* InGa3PAs3 (P3m1): r2SCAN+SOC cell volume 187.9 Å³, number of atoms in the cell 8
* LaScSb (P4/nmm): r2SCAN meta-GGA cell volume 172.3 Å³, number of formula units Z 2
* LiScTe2 (R-3m): r2SCAN+rVV10 cell volume (hexagonal axes) 309.1 Å³, number of formula units Z 3, volume per atom 25.76 Å³
* Hf4Zn2Al5 (P2/m): r2SCAN meta-GGA cell volume 195.2 Å³, number of formula units Z 1, volume per atom 17.75 Å³
* 1T-TiTe2 (P-3m1): optB88-vdW cell volume 83.21 Å³, number of formula units Z 1
* SrGeSO6 (P312): SevenNet-l3i5 (machine-learned potential) cell volume (Z = 1) 109.5 Å³, volume per atom 12.17 Å³
* Hf9Ta2NbO3 (P-3m1): DFT (PBEsol) cell volume (Z = 1) 255.6 Å³
* LiVCoAl (F-43m): r2SCAN meta-GGA cell volume (Z = 4) 187.5 Å³
* rutile titania (P42/mnm): DFT (PBEsol) cell volume (6 atoms) 62.11 Å³
* Cd2Hg2ZnTe5 (I-4m2): MACE-MPA-0 (machine-learned potential) cell volume 708.0 Å³, number of formula units Z 2
* Mn2RuSi (F-43m): r2SCAN meta-GGA cell volume (Z = 4) 203.2 Å³
* EuSrVO4 (I4mm): PET-OMat-S (machine-learned potential) cell volume 189.9 Å³, number of atoms in the cell 14